Computed values

CaMn₂(P₂O₇)₂ in No. 1 / r2SCAN+U / shortest P–O bond length 1.49 Å / shortest Mn–O bond length 1.86 Å / shortest Ca–O bond length 2.26 Å
Ba₆IrAg in No. 163 / r²SCAN / shortest Ba–Ir bond length 3.06 Å / shortest Ba–Ag bond length 3.40 Å
Ba₂YbTaO₆ in No. 87 / r²SCAN / shortest Ta–O bond length 1.99 Å / shortest Yb–O bond length 2.21 Å / shortest Ba–O bond length 2.92 Å
BaCu(CO₃)₂ in No. 2 / r²SCAN / shortest C–O bond length 1.26 Å / shortest Cu–O bond length 1.92 Å / shortest Ba–O bond length 2.74 Å
Pb₄TeBr₆ in No. 8 / r2SCAN+rVV10 / shortest Pb–Br bond length 2.99 Å / shortest Pb–Te bond length 3.06 Å
Ba₃CrN₃ in No. 176 / r²SCAN / shortest Cr–N bond length 1.71 Å / shortest Ba–N bond length 2.80 Å
InSbS₃ in No. 12 / r2SCAN+rVV10 / shortest Sb–S bond length 2.52 Å / shortest In–S bond length 2.54 Å
Hf₂Ni₂InSb in No. 122 / r²SCAN / shortest Ni–Sb bond length 2.59 Å / shortest Hf–Ni bond length 2.63 Å / shortest Ni–In bond length 2.67 Å
La3Zn3SbSi2O14 in P321 / r²SCAN / shortest Si–O bond length 1.62 Å / shortest Zn–O bond length 1.90 Å / shortest Sb–O bond length 1.99 Å / shortest La–O bond length 2.37 Å
Rb2TlNpF8 in I-4m2 / r²SCAN / shortest Np–F bond length 2.19 Å / shortest Tl–F bond length 2.81 Å / shortest Rb–F bond length 2.82 Å
NaAg2Be2F7 in R32 / r²SCAN / shortest Be–F bond length 1.53 Å / shortest Na–F bond length 2.29 Å / shortest Ag–F bond length 2.47 Å
ScMg₂Pt₂ in No. 59 / r²SCAN / shortest Mg–Pt bond length 2.70 Å / shortest Sc–Pt bond length 2.73 Å
VCr₂Ir₃ in No. 65 / r²SCAN / shortest Cr–Ir bond length 2.64 Å / shortest V–Ir bond length 2.64 Å
Li5CuO2S in P4/mmm / r²SCAN / shortest Cu–O bond length 1.80 Å / shortest Li–O bond length 1.93 Å / shortest Li–S bond length 2.55 Å
Y₃Co₁₁B₄ in No. 191 / r²SCAN / shortest Co–B bond length 2.04 Å / NN Co–Co separation 2.42 Å / shortest Y–Co bond length 2.88 Å
La6BiSe5 in C2/m / r2SCAN+rVV10 / shortest La–Se bond length 2.99 Å / shortest La–Bi bond length 3.19 Å
ordered Hf₀.₅Ti₀.₅Al₃ in No. 123 / r²SCAN / NN Al–Al separation 2.80 Å / shortest Ti–Al bond length 2.80 Å / shortest Hf–Al bond length 2.84 Å
C14H12CoN4O5 in C2/m / r2SCAN+rVV10 / shortest O–H bond length 0.97 Å / shortest C–H bond length 1.08 Å / NN N–N separation 1.15 Å / shortest C–O bond length 1.25 Å / shortest C–N bond length 1.35 Å / NN C–C separation 1.37 Å
La₂Bi₂OS₄F in No. 115 / r²SCAN / shortest La–F bond length 2.48 Å / shortest La–O bond length 2.48 Å / shortest Bi–S bond length 2.62 Å
Sr₄Cu₂Al₃ in No. 12 / r²SCAN / shortest Cu–Al bond length 2.55 Å / shortest Sr–Cu bond length 3.05 Å / shortest Sr–Al bond length 3.35 Å
BiCu₆Se₆ in No. 62 / r²SCAN / shortest Cu–Se bond length 2.35 Å / shortest Bi–Se bond length 2.74 Å
V₂Ni₃Pd₄ in No. 12 / r²SCAN / shortest V–Ni bond length 2.50 Å / shortest Ni–Pd bond length 2.56 Å
Ba2(C2HO4)2(C2O4)·2H2O in P21/c / r2SCAN+rVV10 / shortest H–O bond length 0.98 Å / shortest C–O bond length 1.22 Å / shortest Ba–O bond length 2.68 Å
Tl₂TmInBr₆ in No. 146 / r2SCAN+rVV10 / shortest Tm–Br bond length 2.74 Å / shortest In–Br bond length 3.15 Å / shortest Tl–Br bond length 3.27 Å